Formula; Space group; Case; Method; Remark; Result
Ba3As2P; P-62m, No. 189; -; r2SCAN+rVV10; -; "root-mean-square displacement of Ba along one axis at 298 K 0.107 Å; root-mean-square displacement of As along one axis at 298 K 0.113 Å; root-mean-square displacement of P along one axis at 298 K 0.115 Å"
Pm-3m NbIr3(111) on C2/c Ta2O5(100); -; -; r2SCAN+rVV10; -; "minimum interfacial distance 2.00 Å; interface dipole potential step ΔV -0.30 eV"
Ag2CdSiTeSe3; Cm, No. 8; conduction electrons; HSE06 + spin-orbit coupling; -; "S at carrier concentration 1e+18 cm⁻³ and T = 600 K -333 μV K⁻¹; S at carrier concentration 1e+19 cm⁻³ and T = 600 K -153 μV K⁻¹; S at carrier concentration 1e+20 cm⁻³ and T = 600 K -51 μV K⁻¹"
Te (tellurium); R-3m, No. 166; -; r2SCAN+rVV10; -; "single-crystal elastic constant C11 58.1 GPa; single-crystal elastic constant C12 18.1 GPa; single-crystal elastic constant C13 12.9 GPa; single-crystal elastic constant C33 30.2 GPa; single-crystal elastic constant C44 7.8 GPa; single-crystal elastic constant C14 -0.8 GPa"
enargite (Cu3AsS4); -; -; r2SCAN + spin-orbit coupling; The undoped crystal's own electrons and holes change the coefficient by 10 μV/K or more up to 10¹⁸ per cm³ at 300 K, up to 10²⁰ at 600 K and up to 10²⁰ at 900 K, and the second set's often at heavier doping and lower temperature too. Those values, of which some even have their sign reversed, hang on the gap, and on giving electrons and holes the same relaxation time. r2SCAN usually makes a gap too narrow. HSE06 gives these bands a gap of 0.94 eV; "undoped c-axis Seebeck coefficient at 300 K -236 μV K⁻¹; undoped c-axis Seebeck coefficient at 600 K -52 μV K⁻¹; undoped c-axis Seebeck coefficient at 900 K 48 μV K⁻¹"
La2MnPd3Ge4; P-4m2, No. 115; -; DFT (r2SCAN); -; "shear modulus of elasticity 41.4 GPa; modulus of elasticity 110 GPa; transverse contraction ratio 0.33; density 7.97 g/cm³; K 106 GPa; universal anisotropy index A^U 0.54"
a-La0.52Hf0.48O1.74; -; -; r2SCAN+rVV10; a learned potential made the glass; density 7.53 g/cm³
NiMnO2(OH); Cmc21; -; r2SCAN+U and HSE06; -; "single-crystal elastic constant C44 54.8 GPa; single-crystal elastic constant C55 57.8 GPa; single-crystal elastic constant C66 64.3 GPa"
ZnSiSbP; I212121; -; vdW-DF3-opt2; -; reciprocal of the direction-averaged inverse hole effective mass 0.151 m_0
RbErS2; R-3m; -; r2SCAN and r2SCAN+rVV10; -; largest ωLO among the polar modes 300 cm⁻¹
HfCr2CP; Cmcm, No. 63; -; DFT (r2SCAN); -; "magnitude of e²qQ/h at the Cr site 10.0 MHz; maximum chromium nuclear quadrupole resonance (NQR) frequency 5.34 MHz; Vzz(C) -3.16 ×10²¹ V/m²; electric field gradient asymmetry η at the carbon nucleus 0.32; Vzz(P) 4.13 ×10²¹ V/m²; electric field gradient asymmetry η at the phosphorus nucleus 0.15"
YMn2O5; Pbam, No. 55; (100) surface plane; DFT (r2SCAN); -; surface ionization potential 5.12 eV
NiCo3S4; P-3m1, No. 164; -; r2SCAN+rVV10; -; "maximum atomic magnetic moment μ_max 1.29 μ_B; net magnetization 0.21 T; absolute spin polarisation at the Fermi level 49 %; magnetic energy difference ΔE = E_other − EFM (lowest-energy other order) -78.7 meV per magnetic atom"
Ba2GaSn2; Amm2, No. 38; -; DFT (r2SCAN); -; "Vzz(Ga) -4.68 ×10²¹ V/m²; electric field gradient asymmetry η at the gallium nucleus 0.77; magnitude of e²qQ/h at the Ga site 19.4 MHz; maximum gallium nuclear quadrupole resonance (NQR) frequency 10.6 MHz"
In3GaO6; Cmc21; -; DFT (r2SCAN); -; "avg. Bader vol. (In) 11.8 Å3; avg. Bader vol. (Ga) 9.1 Å3; avg. Bader vol. (O) 12.8 Å3"
NiIr2Zn3; Cmmm; -; DFT (r2SCAN); -; "occupation n_3d per Ni atom 9.0; normalized first moment of the occupied Ni 3d projected density of states about EF -1.32 eV; occupation n_5d per Ir atom 8.5; normalized first moment of the occupied Ir 5d projected density of states about EF -2.42 eV; occupation n_3d per Zn atom 10; normalized first moment of the occupied Zn 3d projected density of states about EF -6.96 eV"
NbZrTi2N4; Pmm2, No. 25; -; mBEEF; doubtful: it includes the strain energy of another functional's geometry; formation energy -1.56 eV/atom
Cd3Zn2TeSe4; Imm2; -; r2SCAN+rVV10; -; specific heat capacity at constant volume cV (T = 298 K) 0.263 J/g·K
K3AuSn4; Pmmn, No. 59; (010) surface plane, outermost layer K, subsurface Sn, from the bulk band edges; DFT (r2SCAN); -; surface EA 1.46 eV
Li2FeTiO4; Cc, No. 9; -; r2SCAN+U; -; VB1–VB2 splitting in the spin channel of the VBM 0.00 eV
Zn2SnPbSb4; I-4; at 6 GPa; DFT (LDA); -; computed bandgap energy 0.00 eV
SrSe3; P21; -; r2SCAN+rVV10; -; "energy above the hull (EAH) 91 meV atom⁻¹; cohesive energy (E_coh) 3.62 eV/atom; density 4.72 g/cm³"
ZrIrCuIn; F-43m, No. 216; -; MACE-MPA-0 (machine-learned potential); -; compression modulus 143 GPa
C18H12CuS12; P-1, No. 2; ε_biax = +1.5% in the (010) plane, all other strains zero; r2SCAN+D3(BJ); -; "electronic DOS in a window of about ±0.4 eV centered on the Fermi energy 0.141 states/eV per atom; energy difference ΔE with respect to the unstrained lattice 1.115 meV atom⁻¹; mean in-plane stress (negative in compression) 0.837 GPa"